We ran HSE06 on NaAgPtCl6 (P312) and found that its unit cell volume (9 atoms) is 236.0 Å³.
When rhombohedral AsI3 (R-3) is calculated with HSE06+D3, the unit-cell volume (hexagonal axes) is 855.8 Å³ and the number of atoms in the cell is 24.
When NaCa3MgAlIr2O12 (I41/a) is calculated with r²SCAN, the volume of the conventional unit cell is 1762 Å³, the number of atoms in the cell is 160 and the volume per atom is 11.01 Å³.
We ran MACE-MPA-0 (machine-learned potential) on rhombohedral Ni2Al5 (R-3m) and found that its unit cell volume (hexagonal axes, Z = 3) is 298.2 Å³.
We ran r²SCAN on orthorhombic MgNpRuO6 (Pmmm) and found that its unit-cell volume is 134.3 Å³ and its number of formula units Z is 1.
When Ni4GeSi (P4/mmm) is calculated with r²SCAN, the unit cell volume (6 atoms) is 75.99 Å³.
When cubic GaFeO3 (Pm-3m) is calculated with PET-OMat-S (machine-learned potential), the unit cell volume is 55.34 Å³, the number of formula units Z is 1 and the volume per atom is 11.07 Å³.
When Be2PCl (Pna21) is calculated with HSE06, the volume of the unit cell is 300.5 Å³, the number of atoms in the cell is 16 and the volume per atom is 18.78 Å³.
We ran MACE-MPA-0 (machine-learned potential) on trigonal MoZnInF6 (P312) and found that its conventional cell volume (Z = 1) is 164.0 Å³ and its volume per atom is 18.22 Å³.
We ran rVV10 on monoclinic AsPTe3 (C2/m) and found that its volume of the unit cell is 569.4 Å³ and its number of atoms in the cell is 20.
When KNa3 (Fm-3m) is calculated with PET-OMAD-S (machine-learned potential), the volume of the unit cell is 698.9 Å³ and the number of formula units Z is 4.
We ran PBEsol on orthorhombic NiHgIn4 (Cmmm) and found that its volume of the conventional unit cell (Z = 4) is 539.8 Å³ and its volume per atom is 22.49 Å³.
When orthorhombic TiSi2C3 (Pmm2) is calculated with PBEsol, the unit cell volume is 134.2 Å³ and the number of atoms in the cell is 12.
We ran optB88-vdW on hexagonal MoGeSi (P-62m) and found that its cell volume V (9 atoms) is 140.5 Å³.
When Y2Sc2AlInSb6 (P2/m) is calculated with PBEsol, the cell volume V is 317.4 Å³ and the number of formula units Z is 1.
We ran r2SCAN-L on CsZnAgS2 (Cmme) and found that its conventional cell volume is 532.4 Å³ and its number of atoms in the cell is 20.
We ran r²SCAN on tetragonal ScMg14Zr (P4/mmm) and found that its conventional cell volume (Z = 1) is 357.8 Å³.
When tetragonal Ba2BeN2 (I4/mmm) is calculated with PET-MAD-S 1.6 (machine-learned potential), the unit cell volume is 203.1 Å³ and the number of atoms in the cell is 10.
When zinc-blende BeO is calculated with HISS, the unit cell volume is 53.98 Å³, the number of atoms in the cell is 8 and the volume per atom is 6.748 Å³.
When cubic MgSc (Pm-3m) is calculated with vdW-DF-cx, the volume of the unit cell is 45.64 Å³, the number of atoms in the cell is 2 and the volume per atom is 22.82 Å³.
We ran r²SCAN on L12 Fe3Ge and found that its volume of the unit cell (4 atoms) is 49.08 Å³.
When BaHgS2 (Pmc21) is calculated with SCAN, the volume of the conventional unit cell is 452.5 Å³ and the number of atoms in the cell is 16.
We ran r²SCAN on SrPtIn (P21/m) and found that its unit cell volume (18 atoms) is 441.2 Å³.
We ran r²SCAN on Cs2ZnF4 (Pnma) and found that its cell volume (Z = 4) is 605.1 Å³.
We ran PET-OMat-S (machine-learned potential) on Co4PdPt3 (Cm) and found that its volume of the unit cell is 215.1 Å³, its number of atoms in the cell is 16 and its volume per atom is 13.44 Å³.
We ran r²SCAN on orthorhombic KInF4 (Cmc21) and found that its unit-cell volume (24 atoms) is 415.9 Å³.
We ran r2SCAN+rVV10 on orthorhombic HgCdAs4 (F222) and found that its unit cell volume is 602.2 Å³ and its number of formula units Z is 4.
When 2H-SiC is calculated with PBE, the volume of the unit cell (4 atoms) is 41.97 Å³.
We ran r²SCAN on monoclinic Cu5HgSn2Te4Se4 (P2) and found that its unit-cell volume (16 atoms) is 417.8 Å³.
We ran TM on hexagonal FeNiAs (P-62m) (remark: doubtful) and found that its volume of the conventional unit cell (Z = 3) is 108.5 Å³.
When orthorhombic V3IrN (Cmcm) is calculated with r²SCAN, the unit cell volume is 237.4 Å³ and the number of atoms in the cell is 20.
When cubic NaLi3Cl4 (Pm-3m) is calculated with r²SCAN, the unit cell volume is 144.7 Å³, the number of formula units Z is 1 and the volume per atom is 18.09 Å³.